{"compound": "a-Sn-Ga-Zn-O (cation ratio Sn:Ga:Zn = 55:35:10)", "method": "r2SCAN with HSE06's shift", "remark": "a learned potential made the glass", "refractive index at 633 nm": 2.025}
{"compound": "amorphous Sn50Ga29In21 oxide", "method": "r2SCAN with HSE06's shift", "remark": "a learned potential made the glass", "refractive index at 633 nm": 2.049}
{"compound": "amorphous Sn64Ga27Mg9 oxide", "method": "r2SCAN with HSE06's shift", "remark": "a learned potential made the glass", "refractive index at 633 nm": 2.008}
{"compound": "a-ITZO (In:Zn:Sn = 82:13:5)", "method": "r2SCAN with HSE06's shift", "remark": "a learned potential made the glass", "refractive index at 633 nm": 2.157}